Calculated properties

r²SCAN+rVV10 gives CsC<sub>6</sub>P (C2/m) a unit-cell volume of 571.2 Å³ and a number of atoms in the cell of 32. rVV10 gives Hf<sub>3</sub>Te<sub>2</sub> (I4/mmm) a unit-cell volume of 256.3 Å³ and a number of atoms in the cell of 10. DFT (PBEsol) gives LuCaLiF<sub>6</sub> (P3) a unit-cell volume of 99.87 Å³ and a number of atoms in the cell of 9. r²SCAN+U predicts that cobalt(III) oxyhydroxide (Pnma) has a unit-cell volume (16 atoms) of 113.0 Å³. r2SCAN meta-GGA predicts that BiSbSe3 (P21/m) has a unit-cell volume of 307.1 Å³, a number of formula units Z of 2 and a volume per atom of 30.71 Å³. r2SCAN meta-GGA predicts that RhVO4 (I41md) has a unit-cell volume (24 atoms) of 242.9 Å³ and a volume per atom of 10.12 Å³. r2SCAN meta-GGA predicts that MgNb35N18 (Cm) has a unit-cell volume of 1454 Å³, a number of atoms in the cell of 108 and a volume per atom of 13.46 Å³. DFT (PBEsol) gives Ga<sub>2</sub>InAg<sub>3</sub>Se<sub>6</sub> (C2/m) a unit-cell volume of 487.9 Å³, a number of formula units Z of 2 and a volume per atom of 20.33 Å³. r2SCAN meta-GGA gives NiLuBC (P4/nmm) a unit-cell volume (8 atoms) of 90.80 Å³. r2SCAN meta-GGA predicts that Ir<sub>2</sub>Mg<sub>3</sub>Sr (P6/mmm) has a unit-cell volume of 374.0 Å³ and a number of atoms in the cell of 18. DFT (PBE) predicts that Tb2Mn6P5 (I4/mmm) has a unit-cell volume of 368.2 Å³ and a number of atoms in the cell of 26. r2SCAN meta-GGA predicts that Re<sub>5</sub>Si (Cmmm) has a unit-cell volume (Z = 2) of 172.8 Å³. r2SCAN meta-GGA gives PtNiCl<sub>6</sub> (R-3) a unit-cell volume (hexagonal axes, Z = 3) of 494.1 Å³. r²SCAN+D4 gives LaBiOS2 (P21/m) a unit-cell volume (Z = 2) of 230.0 Å³ and a volume per atom of 23.00 Å³. r2SCAN meta-GGA predicts that cristobalite-like GeSe2 (I-42d) has a unit-cell volume of 338.0 Å³, a number of formula units Z of 4 and a volume per atom of 28.17 Å³. r²SCAN+rVV10 gives ZnCo<sub>4</sub>Ti<sub>3</sub> (R-3m) a unit-cell volume (hexagonal axes, Z = 3) of 301.4 Å³. r2SCAN meta-GGA predicts that AcLa (P4/mmm) has a unit-cell volume (2 atoms) of 82.79 Å³. r2SCAN meta-GGA gives La3Mn2N5 (Immm) a unit-cell volume (20 atoms) of 292.0 Å³. PET-MAD-S 1.6+D3(BJ) (machine-learned potential) predicts that Ga<sub>5</sub>P<sub>2</sub>As<sub>2</sub>Sb (R3m) has a unit-cell volume (hexagonal axes) of 675.7 Å³, a number of formula units Z of 3 and a volume per atom of 22.52 Å³. r²SCAN+rVV10 gives C<sub>10</sub>H<sub>11</sub>AuIN<sub>3</sub> (P-1) a unit-cell volume (Z = 2) of 569.9 Å³ and a volume per atom of 10.96 Å³. r²SCAN+rVV10 predicts that GaSbTe<sub>3</sub> (P2<sub>1</sub>/m) has a unit-cell volume (Z = 2) of 332.2 Å³. DFT-LDA predicts that chalcopyrite ZnGeAs2 (I-42d) has a unit-cell volume of 347.5 Å³ and a number of formula units Z of 4. HSE06+D3 gives Bi3SbS2Te4 (Pm) a unit-cell volume of 314.0 Å³, a number of atoms in the cell of 10 and a volume per atom of 31.40 Å³. PBE+D3(BJ) predicts that stannic oxide (P3<sub>2</sub>21) has a unit-cell volume (Z = 3) of 147.5 Å³ and a volume per atom of 16.39 Å³.